Simulation summary

Calculations on Fe₂Pd₄SeS₃ (space group Cm, #8) with PET-OMat-S (machine-learned potential) yield a unit-cell volume of 299.2 Å³ and a number of atoms in the cell of 20. Calculations on Li₇Cu₄Si₄ (space group P4̄3m, #215) with r2SCAN meta-GGA yield a unit-cell volume of 191.8 Å³ and a number of formula units Z of 1. Calculations on CdHgZn₂S₄ (space group Aem2, #39) with N12 yield a unit-cell volume of 703.7 Å³ and a number of formula units Z of 4. With MEAM (force field), we obtain for Ti₂Pt₃ (space group Cmcm, #63) a unit-cell volume (20 atoms) of 311.8 Å³. With r²SCAN+rVV10, we obtain for Cs₃CuCl₅ (space group C2/c, #15) a unit-cell volume (36 atoms) of 1090 Å³ and a volume per atom of 30.27 Å³. Calculations on sodium indate (space group P6₃/mmc, #194) with HSE06 hybrid DFT yield a unit-cell volume (8 atoms) of 100.4 Å³. With DFT (PBEsol), we obtain for V4W5 (space group I4/mmm) a unit-cell volume of 259.2 Å³, a number of formula units Z of 2 and a volume per atom of 14.40 Å³. With DFT-LDA, we obtain for W₂Ta₂SSe₇ (space group P3m1, #156) a unit-cell volume of 237.4 Å³, a number of atoms in the cell of 12 and a volume per atom of 19.78 Å³. Calculations on indium monobismuthide (space group P6̄m2, #187) with r²SCAN+rVV10 yield a unit-cell volume of 178.3 Å³ and a number of atoms in the cell of 6. Calculations on Na2InAlCl6 (space group P4/mmm) with PET-MAD-S 1.6 (machine-learned potential) yield a unit-cell volume of 274.2 Å³, a number of formula units Z of 1 and a volume per atom of 27.42 Å³. Calculations on Ca₃In₄Sn (space group I4/mcm, #140) with r²SCAN+rVV10 yield a unit-cell volume of 883.5 Å³ and a number of formula units Z of 4. Calculations on VFe₅O₈ (space group C2/m, #12) with PBE+U yield a unit-cell volume of 641.8 Å³ and a number of formula units Z of 4. Calculations on Mo₂OsTe₄ (space group P1̄, #2) with r2SCAN meta-GGA yield a unit-cell volume of 364.6 Å³ and a number of formula units Z of 2. With r2SCAN meta-GGA, we obtain for MgPb₂SnS₄ (space group C2/m, #12) a unit-cell volume (Z = 2) of 383.7 Å³. With r²SCAN+U, we obtain for Cs2UI2Cl4 (space group I4/mmm) a unit-cell volume (18 atoms) of 720.4 Å³. Calculations on Zr₂Be₁₇ (space group R3̄m, #166) with r²SCAN+rVV10 yield a unit-cell volume (hexagonal axes, 57 atoms) of 534.7 Å³. Calculations on MgMnS2 (space group Cm) with DFT (PBE) (remark: not the ground state) yield a unit-cell volume of 144.0 Å³ and a number of formula units Z of 2. With HSE06 hybrid DFT, we obtain for Sc₅Sb₄Se (space group I4/m, #87) a unit-cell volume (Z = 2) of 484.4 Å³. Calculations on InAgF₂Cl₂ (space group P4mm, #99) with PBE+D3(BJ) yield a unit-cell volume of 109.0 Å³ and a number of formula units Z of 1. With r²SCAN+rVV10, we obtain for Li4PmTm3Te8 (space group R-3m) a unit-cell volume (hexagonal axes) of 1352 Å³ and a number of atoms in the cell of 48. With DFT (PBEsol), we obtain for SrLa₂ (space group I4/mmm, #139) a unit-cell volume of 233.3 Å³ and a number of formula units Z of 2. With HISS, we obtain for ZrSe (space group P4/nmm, #129) a unit-cell volume of 81.74 Å³ and a number of atoms in the cell of 4. Calculations on Ba₂SrMg (space group P4/mmm, #123) with rMS-RPBEl yield a unit-cell volume (Z = 1) of 216.3 Å³. Calculations on CaAg8Al7Te16 (space group I-4) with HSEsol yield a unit-cell volume of 1951 Å³ and a number of formula units Z of 2. With DFT (PBEsol), we obtain for CsRb₂Ag₃Sb₂ (space group R3̄m, #166) a unit-cell volume (hexagonal axes) of 797.9 Å³ and a number of atoms in the cell of 24. With PET-OMAD-S (machine-learned potential), we obtain for Sn₃STe₂ (space group P3̄m1, #164) a unit-cell volume (Z = 1) of 169.8 Å³ and a volume per atom of 28.31 Å³. Calculations on magnesium metagermanate (space group C2/m, #12) with MACE-MPA-0 (machine-learned potential) yield a unit-cell volume of 209.5 Å³, a number of formula units Z of 4 and a volume per atom of 10.48 Å³. With revPBE, we obtain for PbBi₂S₄ (space group Pnma, #62) (remark: it relaxed far from the starting structure) a unit-cell volume of 789.3 Å³ and a number of formula units Z of 4. With WC, we obtain for cubic perovskite RbPbCl3 (space group Pm-3m) a unit-cell volume of 179.7 Å³, a number of atoms in the cell of 5 and a volume per atom of 35.93 Å³. Calculations on KCu₃Se₂ (space group P3̄m1, #164) with r²SCAN+rVV10 yield a unit-cell volume (6 atoms) of 146.6 Å³. With TM, we obtain for HfRuPdGa (space group I4̄m2, #119) a unit-cell volume (8 atoms) of 123.1 Å³ and a volume per atom of 15.38 Å³. Calculations on KScSe₂ (space group P3̄m1, #164) with vdW-DF3-opt1 yield a unit-cell volume (4 atoms) of 101.5 Å³.